Calculated properties

Within r²SCAN+U, quasi-harmonic to first order, at constant pressure, with the electrons' part, if any, tetragonal LiNi<sub>2</sub>FeO<sub>4</sub> (I4/mmm, No. 139) is found to have an isobaric heat capacity Cp at 300 K from r2SCAN with a Hubbard U correction of 160.8 J/(mol K). Within r²SCAN+U, quasi-harmonic to first order, at constant pressure, with the electrons' part, if any, rhombohedral Sm<sub>2</sub>CoAlO<sub>6</sub> (R-3, No. 148) is found to have an isobaric heat capacity Cp at 300 K from r2SCAN with a Hubbard U correction of 190 J/(mol K).